First-principles data

| compound | symmetry | functional | calculated band gap [eV] |
|---|---|---|---|
| Tl2SnO3 | Pnma | DFT-HSE06 | 1.76 |